{"compound": "AlTlK2O4", "space_group": "I-4, #82", "method": "r²SCAN", "EFG Vzz (O) [×10²¹ V/m²]": 8.47, "ηQ(O)": 0.19, "magnitude of e²qQ/h at the O site [MHz]": 5.24, "highest NQR transition frequency for O [MHz]": 1.56}
{"compound": "AlIrZr4", "space_group": "I422, #97", "system": "193Ir Mössbauer spectrum", "method": "r²SCAN", "δIS (Ir, rel. to Ir metal) [mm/s]": 2.19}
{"compound": "InNi5Sc12", "space_group": "Immm, #71", "method": "r²SCAN", "spread of SC gap Δ(k) over the FS, r2SCAN [%]": 37, "clean-limit coherence length (r2SCAN) [nm]": 47, "r2SCAN London penetration depth λL in the clean limit [nm]": 139, "twice the first moment of the Eliashberg function α²F(ω) [meV²]": 177, "Allen-Dynes logarithmic average frequency ωln calculated with the r2SCAN functional [meV]": 13.0}
{"compound": "Zn2Mg3Sr2", "space_group": "C2/m, #12", "method": "r²SCAN", "strontium 4d density of states at the Fermi energy per eV per strontium atom": 1.00, "zinc 3d density of states at the Fermi energy per eV per zinc atom": 0.006}
{"compound": "NiCo2Ta", "space_group": "I-4m2, #119", "system": "shear strain of +3% between the [100] and [001] directions", "method": "WC", "net spin moment [Bohr magnetons per atom]": 0.40}
{"compound": "InZn2PN4", "space_group": "Pmn21, #31", "system": "calculated at 300 K", "method": "r²SCAN", "lattice contribution to the thermal conductivity parallel to a [W m-1 K-1]": 31, "κ_lat (b axis) [W m-1 K-1]": 24, "lattice thermal conductivity along the c axis [W m-1 K-1]": 31}
{"compound": "NiNb", "space_group": "P4/mmm, #123", "system": "in the VNi lattice", "method": "HISS", "remark": "without LO-TO splitting", "highest optical phonon frequency at Γ [1/cm]": 354}
{"compound": "AsP", "space_group": "R3m", "method": "derived from diffusion Monte Carlo on cohesion (with LDA's fixed nodes) and from the RPA on formation and cohesion (on r2SCAN's orbitals)", "cohesive-energy deficit in the random-phase approximation (RPA) [eV atom⁻¹]": 0.02}
{"compound": "Si(110)/OsO2 interface", "method": "r²SCAN", "specific interface energy γi [J m⁻²]": -4.97}
{"compound": "Ag5Te2Se", "space_group": "C2/c, #15", "system": "biaxial ε∥ = -1.2%, (001) plane", "method": "r²SCAN", "strain energy Es [meV per atom]": 1.599, "mean in-plane stress (negative in compression) [GPa]": -0.795}
{"compound": "half-Heusler PtMgSb", "method": "r²SCAN", "V/N [Å^3/atom]": 20.8}
{"compound": "(Ta2O5)0.316(TeO2)0.684 glass", "method": "r2SCAN+rVV10", "remark": "a learned potential made the glass", "density [g cm⁻³]": 6.457, "Young modulus [GPa]": 70.041, "average number of nearest neighbors per cation": 4.837, "average bond length [angstrom]": 1.959, "energy of formation ΔEf [eV atom⁻¹]": -2.096}
{"compound": "C6H6AgNO4", "space_group": "P21/c", "method": "r2SCAN+rVV10", "electron effective mass m* [m_0]": 1.50}
{"compound": "La2Au8InAg", "space_group": "P-4m2", "system": "2 + 2 superlattice", "method": "HSE", "V/N [Å^3/atom]": 20.9}
{"compound": "BeMg2AsBr3", "space_group": "P-3m1, #164", "system": "H_i center", "method": "the study of a defect (r2SCAN+rVV10, against HSE06's band edges)", "E_f(defect) at EF = (EV + EC)/2 for the most favorable chemical potentials [eV]": 1.72}
{"compound": "Np2PaNa3Te6", "space_group": "C2/m, #12", "system": "237Np Mössbauer spectrum", "method": "r2SCAN+rVV10", "chemical isomer shift of neptunium with respect to NpAl2 [mm/s]": 25}
{"compound": "CaMg2Ag2Sn2", "space_group": "R-3m", "system": "(0001) surface, ending in Ca over Sn and, on the other side, ending in Sn over Ag", "method": "r²SCAN", "mean surface energy γ [J m⁻²]": 0.86, "mean tensile surface stress τ (in-plane average) [N/m]": 0.4}
{"compound": "RePbO4F", "space_group": "C2/m, #12", "method": "r2SCAN+rVV10", "formation energy relative to the convex hull [meV per atom]": 66, "cohesive energy Ec [eV atom⁻¹]": 5.21, "density [g cm⁻³]": 5.84, "formation energy per atom including spin-orbit coupling [eV atom⁻¹]": -1.806}
{"compound": "interface of CaHfO3 with LaGaxIn1−xO3 (x = 0.75), coherently strained to (001)-oriented SrTiO3", "method": "a dielectric-dependent hybrid with spin–orbit coupling", "remark": "this method failed a lab check: barrier for electrons", "conduction band discontinuity ΔEc (positive if higher in LaGa0.75In0.25O3) [eV]": -0.695}
{"compound": "Pd3Sr2Ge2", "space_group": "C2/m, #12", "method": "r²SCAN", "EFG Vzz (Sr) [×10²¹ V/m²]": -6.62, "ηQ(Sr)": 0.59, "magnitude of e²qQ/h at the Sr site [MHz]": 48.8, "highest NQR transition frequency for Sr [MHz]": 7.90, "EFG Vzz (Ge) [×10²¹ V/m²]": -5.69, "ηQ(Ge)": 0.36}
{"compound": "GaZn2Sc2", "space_group": "Cmmm, #65", "method": "r²SCAN", "average Bader charge of Sc [e]": 1.43, "average Bader charge of Zn [e]": -0.82, "average Bader charge of Ga [e]": -1.23}
{"compound": "V6MoFe", "space_group": "P4/mmm", "method": "GGA-PBEsol", "average DOS within approximately ±0.2 eV of the Fermi level [states/eV per atom]": 0.989}
{"compound": "Cu2BaF8", "space_group": "P-1, #2", "method": "HSE", "calculated smallest direct band-gap energy Eg,dir [eV]": 3.00}
{"compound": "Ga2Zr3 (110)", "space_group": "P4/mbm, #127", "system": "half a layer of Zr termination above Zr", "method": "r²SCAN", "outward relaxation of surface Zr atoms relative to the slab center [angstrom]": -0.19}